{"formula": "SrBiCoRuO6", "sg": "Pc", "xc": "hybrid DFT (HSE06)", "maximum absolute local magnetic moment on Co (atomic-sphere integration) [μB]": 2.61, "maximum absolute local magnetic moment on Ru (atomic-sphere integration) [μB]": 1.54, "maximum absolute local magnetic moment on O (atomic-sphere integration) [μB]": 0.24}
{"formula": "Cs2CrBrCl5", "sg": "Fmm2", "xc": "hybrid DFT (HSE06)", "maximum absolute local magnetic moment on Cr (atomic-sphere integration) [μB]": 2.47, "maximum absolute local magnetic moment on Br (atomic-sphere integration) [μB]": 0.22, "maximum absolute local magnetic moment on Cl (atomic-sphere integration) [μB]": 0.17}
{"formula": "monoclinic MnAl₆Si₄O₁₉", "sg": "#11", "xc": "hybrid DFT (HSE06)", "maximum absolute local magnetic moment on Mn (atomic-sphere integration) [μB]": 2.60}
{"formula": "NaCu2SnF8", "sg": "Cmmm", "xc": "hybrid DFT (HSE06)", "maximum absolute local magnetic moment on Cu (atomic-sphere integration) [μB]": 0.43}